Computed values

r2SCAN with HSE06 band edges predicts that a Mo antisite on the Sm site in orthorhombic RbSmMo₂O₈ (space group Pbcn) (in the growth that favours it most) has a defect formation enthalpy with the Fermi energy at midgap of 0.83 eV.
r2SCAN with HSE06 band edges predicts that substitutional F on the O site in tetragonal LuTaO₄ (space group I4₁/a) (in the growth that favours it most) has a defect formation energy at the valence band maximum (q = +1) of -3.36 eV and a defect formation energy at the valence band maximum (q = 0) of 1.49 eV.
r2SCAN+rVV10 gives InGa7Sb8 (space group F-43m) an E_above_hull of 10 meV atom⁻¹, an atomization energy per atom of 3.08 eV per atom, a density ρ of 5.61 g/cc and a DFT+SOC formation energy of -0.195 eV per atom.
DFT-r2SCAN predicts that cubic Mg₄Rh₇Sb₆ (space group Im-3m) (remark: metallic, and in good metals electrons carry most of the heat) has a bulk modulus divided by modulus of rigidity of 1.94, a longitudinal wave velocity of 5.11 km s⁻¹, a speed of sound (transverse waves) of 2.82 km s⁻¹, a Debye-averaged speed of sound of 3.15 km s⁻¹, a T_D of 357 K and a lower limit of lattice thermal conductivity of 0.87 W/m·K.
r2SCAN+rVV10 gives monoclinic KTl₃Th₂Te₆ (space group C2/m) an E_above_hull of 49 meV atom⁻¹, an atomization energy per atom of 3.99 eV per atom, a density ρ of 6.96 g/cc and a DFT+SOC formation energy of -0.978 eV per atom.
DFT-r2SCAN predicts that Ag2B2SeS3 (space group C2) (at 300 K) has a median mean free path Λ of thermal energy carriers of 5.3 nm, a median group velocity of heat-carrying phonons of 1.7 km s⁻¹ and a median relaxation time τ of the heat carriers of 4.4 ps.
DFT-r2SCAN predicts that cubic Sn₆SiO₈ (space group F-43m) has a formation energy per atom of -1.70 eV per atom.
DFT-HSE06 gives the O 1s XPS peak of 2H-CuAlO₂ a core-level-to-VBM binding energy difference of 529.16 eV.
r2SCAN+rVV10 gives Ge₀.₄₄Se₀.₃₂Sb₀.₂₄ glass (remark: a learned potential made the glass; its conductivities tend to be high) a minimum thermal conductivity at room temperature (Cahill-Pohl model) of 0.38 W/m·K, a high-temperature k_min from the Cahill model of 0.39 W/m·K, a v_L of 3.02 km s⁻¹ and a transverse sound speed c_T of 1.67 km s⁻¹.
r2SCAN+U predicts that CeNiUO6 (space group P-31c) has a size of the spin moment per nickel atom with spin-orbit interaction included of 1.67 μ_B and a net spin moment with SOC of 2.00 μB per formula unit.
DFT-r2SCAN predicts that hexagonal SrPd₂Zn₃ (space group P6/mmm) (remark: metallic, and in good metals electrons carry most of the heat) has a κ_e (Wiedemann–Franz, 300 K) of 59 W/m·K, a bulk modulus divided by modulus of rigidity of 2.43, a longitudinal wave velocity of 4.28 km s⁻¹, a speed of sound (transverse waves) of 2.20 km s⁻¹, a Debye-averaged speed of sound of 2.47 km s⁻¹, a T_D of 279 K and a lower limit of lattice thermal conductivity of 0.70 W/m·K.
DFT-HSE06 gives monoclinic Li₃Sc₂PuTe₆ (space group C2/m) a computed minimum direct band gap of 1.35 eV.
DFT-r2SCAN gives Ba6MgAg3 (space group P21/m) an E_above_hull of 61 meV atom⁻¹, an atomization energy per atom of 2.37 eV per atom and a density ρ of 4.30 g/cc.
DFT-PBEsol predicts that MgCd3O4 (space group Cmmm) has a softest optical mode frequency at q = 0 (negative if unstable) of 92.08 cm⁻¹.
DFT-HSE06 gives monoclinic La(SO₄)Br (space group C2/m) a computed bandgap of 4.81 eV.
DFT-r2SCAN predicts that Ti2Mn2CoRhSi2 (space group P-4m2) has a minimum Mn–Si interatomic distance of 2.48 Å, a minimum Ti–Co interatomic distance of 2.48 Å, a minimum Ti–Mn interatomic distance of 2.48 Å and a minimum Rh–Si interatomic distance of 2.52 Å.
r2SCAN+rVV10 shifted to the HSE06 gap predicts that monoclinic CuCrP₂S₆ (space group P2₁/c) has an index of refraction at 589 nm for light polarized perpendicular to the ab-plane of 2.56, a refractive index along the b axis at 589 nm of 3.13 and an a-axis refractive index at 589 nm of 3.15.
r2SCAN+U+rVV10 gives monoclinic MnVBr₄ (space group P2/m) an asymptotic Curie temperature of -34 K.
HSE06+BSE gives rhombohedral Ge₃AsO₄F₃ (space group R3) a binding energy of the lowest Q = 0 exciton of 1.010 eV, a spectral position of the lowest-energy bright exciton of 4.316 eV and a refractive index at λ = 589 nm from the Bethe–Salpeter equation of 2.015.
r2SCAN+rVV10 predicts that tetragonal Tl₂TeI₂Cl₄ (space group I4/m) has a highest phonon frequency ω_max of 271 cm⁻¹, an average phonon wavenumber of 98 cm⁻¹, a first-moment Debye temperature of 189 K, a widest gap in the phonon density of states of 35 cm⁻¹, an energy of zero-point lattice vibrations of 18.3 meV atom⁻¹ and a constant-volume specific heat (Cv, 298 K) of 0.234 J/g·K.
DFT-r2SCAN gives trigonal Ta₃MoZn₈ (space group P3m1) a mean atomic volume of 14.3 A^3/atom.
r2SCAN+rVV10 predicts that F-43m InP(111)B on F-43m AlAs(111)A, fit 3 has a work of separation (WoS) of 2.64 J m-2, a minimum distance across the interface of 2.37 Å and an interfacial dipole step Δ_dip of 0.44 eV.
DFT-r2SCAN predicts that cubic LiPdGa₂ (space group Fm-3m) has a n(Pd 4d) per atom summed over filled states of 9.2, a band center ε_4d − E_F of occupied Pd states of -3.96 eV, a n(Ga 4s) per atom summed over filled states of 1.1, a band center ε_4s − E_F of occupied Ga states of -6.91 eV, a n(Ga 4p) per atom summed over filled states of 2.3 and a band center ε_4p − E_F of occupied Ga states of -3.65 eV.
Measurements on Ag on SnO2 find a Schottky barrier for electrons of 0.65 eV (298 K, photoresponse). r2SCAN+rVV10 with HSE06 band edges gives Ag(100) deposited on SnO₂(110) (remark: this method failed a lab check: a barrier's change between two metals on one substrate) an electron Schottky barrier of -0.230 eV and a hole Schottky barrier of 3.08 eV.